TaPtS4 (P2/m) was studied in PBE+D3(BJ), where its unit-cell volume equals 114.6 Å³, its number of atoms in the cell equals 6 and its volume per atom equals 19.09 Å³.
Zn₂TeS (Cm) was studied in LDA, where its volume of the conventional unit cell equals 364.6 Å³ and its number of atoms in the cell equals 16.
YCoS₃ (Pnma) was studied in r2SCAN, where its unit cell volume equals 339.4 Å³ and its number of formula units Z equals 4.
Within HSEsol, BaSr₈Hg₇S₁₆ (P1̄) is found to have a volume of the conventional unit cell of 856.3 Å³ and a number of atoms in the cell of 32.
Within r2SCAN, Ru₂GaAlGe (I4₁/amd) is found to have a cell volume V of 550.8 Å³, a number of formula units Z of 8 and a volume per atom of 13.77 Å³.
Ba₂ZrPbO₆ (C2/m) was studied in HSE06, where its cell volume (Z = 2) equals 301.1 Å³.
FrCsSe₂ (Imm2) was studied in r2SCAN, where its volume of the conventional unit cell equals 402.2 Å³ and its number of atoms in the cell equals 8.
Within PBEsol, Ga6AlN7 (R3m) is found to have a unit cell volume (hexagonal axes, Z = 3) of 472.4 Å³.
Within PBEsol, BeZn₅Te₆ (P3m1) is found to have a conventional cell volume (12 atoms) of 322.2 Å³.
Within PBEsol, MoCoAl₅ (P4/mmm) is found to have a cell volume of 102.9 Å³ and a number of formula units Z of 1.
Within PBEsol, AlGa₃Si₄O₁₄ (P1) is found to have a cell volume of 241.8 Å³ and a number of formula units Z of 1.
caesium chromium tribromide (P6₃/mmc) was studied in PBE, where its conventional cell volume (Z = 2) equals 336.9 Å³ and its volume per atom equals 33.69 Å³.
Sr₂PdPt₃Ga₄ (P4̄m2) was studied in r2SCAN, where its unit cell volume (10 atoms) equals 197.9 Å³.
Within r2SCAN, La₃MgPd₂ (P4/mmm) is found to have a cell volume (6 atoms) of 162.5 Å³ and a volume per atom of 27.08 Å³.
CaSc₇V₇O₂₈(SO₄) (Fmm2) was studied in HSE06, where its cell volume equals 2262 Å³ and its number of atoms in the cell equals 192.
Within PET-OMat-S+D3(BJ) (machine-learned potential), monoclinic indium(II) selenide is found to have a unit cell volume of 201.8 Å³ and a number of formula units Z of 4.
Within PBEsol, Si₃P₄ (Fd3̄m) is found to have a conventional cell volume (Z = 8) of 945.2 Å³.
Within r2SCAN, Ca₃PuO₆ (R3̄) is found to have a unit-cell volume (hexagonal axes) of 900.6 Å³ and a number of formula units Z of 6.
Within PBEsol, CaF2-type platinum dialuminide is found to have a cell volume V (12 atoms) of 205.1 Å³ and a volume per atom of 17.09 Å³.
Within MS2, B2 cobalt monoaluminide (Pm3̄m) is found to have a unit cell volume of 22.62 Å³ and a number of formula units Z of 1.
Within PET-OMat-S (machine-learned potential), Pb₆SSe₃Te₂ (Pm) is found to have a cell volume V (12 atoms) of 375.2 Å³.
MnZnC₂O₆ (R3̄) was studied in r2SCAN, where its cell volume V (hexagonal axes, 30 atoms) equals 294.1 Å³ and its volume per atom equals 9.803 Å³.
In₂PAs (P2₁/m) was studied in r2SCAN, where its unit cell volume equals 219.3 Å³ and its number of formula units Z equals 2.
Tb3Fe4Pb4 (Immm) was studied in PBE, where its volume of the conventional unit cell equals 489.5 Å³ and its number of atoms in the cell equals 22.
Within SevenNet-0 (machine-learned potential), HfWTi₂O₈ (Cmm2) is found to have a unit cell volume (24 atoms) of 279.2 Å³.
KNaLiAsS₄ (I4̄) was studied in HSE06, where its cell volume equals 387.2 Å³, its number of formula units Z equals 2 and its volume per atom equals 24.20 Å³.
Ni3PdCd8 (Pm-3m) was studied in r2SCAN, where its unit cell volume equals 236.1 Å³ and its number of atoms in the cell equals 12.
thallium monofluoride (P2₁3) was studied in r2SCAN+rVV10, where its cell volume (8 atoms) equals 163.0 Å³.
Within LDA, MgRh4CoGa2 (P4/mmm) is found to have a cell volume V of 103.5 Å³, a number of atoms in the cell of 8 and a volume per atom of 12.94 Å³.
Within r2SCAN+U, HgHfV₂O₈ (P1̄) is found to have a conventional cell volume of 271.0 Å³ and a number of formula units Z of 2.
Na₃BrI₂ (I4/mmm) was studied in r2SCAN, where its unit cell volume equals 374.6 Å³ and its number of formula units Z equals 2.
Within r2SCAN+rVV10, CuSnS₃ (P2₁/m) is found to have a cell volume V (10 atoms) of 223.3 Å³ and a volume per atom of 22.33 Å³.